Task: estimate the DD-RSH-CAM result for Mg on Sc's site in Sc2In4O9 in P-3c1 (remark: further charges may be stable).
Answer: (0/-) defect level above the top of the valence band 1.73 eV and (0/-) defect level below the bottom of the conduction band 3.33 eV

Q: What does r²SCAN give for Y2GeO4(CO3) in P-1?
A: The E_hull is 0.0 meV/atom, the cohesive energy of the solid is 6.37 eV atom⁻¹ and the theoretical density is 4.74 g/cm3.

Q: What does r²SCAN give for trigonal OsBaTeO6 in P312?
A: The Ba 5p PDOS per atom integrated over occupied states is 5.9, the VBM-referenced center of mass of the occupied Ba 5p partial DOS is -12.70 eV, the Os 5d PDOS per atom integrated over occupied states is 5.5, the VBM-referenced center of mass of the occupied Os 5d partial DOS is -4.15 eV, the Te 5s PDOS per atom integrated over occupied states is 0.9 and the VBM-referenced center of mass of the occupied Te 5s partial DOS is -10.75 eV.

Task: estimate the r2SCAN+rVV10 result for C7H8N2O3 in Pnma.
Answer: hole effective mass along [100] 2.5 m_e, hole eff. mass (b direction) 3.2 m_e and effective hole mass along the crystallographic c axis 7.1 m_e

Q: What does r2SCAN+U give for rhombohedral VKCs2F6 in R-3m?
A: The K NQCC (absolute value) is 0.081 MHz, the highest K NQR frequency is 0.041 MHz, the V_zz(V) is 8.51 ×10²¹ V/m², the (V_xx − V_yy)/V_zz at the V site is 0.00, the V NQCC (absolute value) is 10.7 MHz and the highest V NQR frequency is 2.29 MHz.

Task: estimate the r²SCAN result for MoIrAl3 in I4mm.
Answer: theoretical density 8.47 g/cm3, ΔE vs. competing phases 198 meV/atom, cohesive energy of the solid 5.16 eV atom⁻¹ and DOS at E_F 0.47 per eV per atom

Q: What does r2SCANh give for trigonal Hg6Mg2S5Se3 in P3m1?
A: The calculated bandgap is 0.39 eV.

Task: estimate the r2SCAN+U result for orthorhombic Fe2Y2Ba4O11 in Pmc21.
Answer: effective density of states for holes at T = 300 K 1e+20 per cm³, separation of the two highest valence bands in the VBM spin channel 0.12 eV and energy distance to the opposite-spin VBM 0.31 eV

Q: What does r²SCAN give for monoclinic Rh2Y5O12 in C2/m?
A: The Y 4d PDOS per atom integrated over occupied states is 1.1, the normalized first moment of the occupied Y 4d projected density of states about E_F is -3.09 eV, the Rh 4d PDOS per atom integrated over occupied states is 6.8, the normalized first moment of the occupied Rh 4d projected density of states about E_F is -3.91 eV, the O 2p PDOS per atom integrated over occupied states is 4.9 and the normalized first moment of the occupied O 2p projected density of states about E_F is -2.91 eV.

Q: What does HSE give for rhombohedral Cd5Mg2STe6 in R3m?
A: The calculated E_g^dir is 1.289 eV.

Q: What does r2SCAN+rVV10 with HSE06 band edges give for a H vacancy in monoclinic P2N6H10S in P21/c (defect on 4e at 0.47, 0.23, 0.7, at the chemical potentials of the phases the host would decompose to) (remark: further charges may be stable)?
A: The formation energy at the VBM for charge state +1 is 0.86 eV, the formation energy at the VBM for charge state 0 is 2.42 eV and the formation energy at the VBM for charge state -1 is 3.81 eV.

Task: estimate the r2SCAN with HSE06 band edges result for antisite Ge on the N sublattice in orthorhombic Sr7GeN6 in Pbcn (Wyckoff 8d, x = 0.04, y = 0.4, z = 0.36) (remark: further charges may be stable).
Answer: ZPL for capture of a valence-band hole (initial charge state -1) 1.50 eV, lattice reorganization energy λ (h⁺ capture, initial q = -1) 0.36 eV, avg. phonon energy (h⁺ capture at q = -1) 45 meV, Huang–Rhys factor S (lower bound, hole capture, q = -1) 8.1 and peak emission energy E_em for hole capture at charge -1 (if radiative) 1.14 eV

Q: What does HSE give for the H-O pair (H_i–O_i) in 4H-silicon carbide?
A: The metastable (0/-) defect level above the top of the valence band is 1.60 eV and the metastable (0/-) defect level below the bottom of the conduction band is 1.54 eV.

Q: What does r²SCAN give for a (100)-oriented tetragonal PtFe8 surface in I4/mmm (outermost layer 3 Fe, subsurface Fe2Pt)?
A: The electron work function is 3.79 eV.

Task: estimate the HSE result for the N-Y pair (N_O–Y_Hf) in monoclinic hafnia (remark: the host may rearrange around N_O–Y_Hf(+5); N_O–Y_Hf(+5) may not be converged).
Answer: (5+/4+) defect level above the top of the valence band 0.42 eV and (5+/4+) defect level below the bottom of the conduction band 5.27 eV

Q: What does r²SCAN give for orthorhombic GaCo2La6 in Immm?
A: The R(450 nm) is 59 %, the R(550 nm) is 59 %, the R(633 nm) is 60 % and the R(650 nm) is 61 %.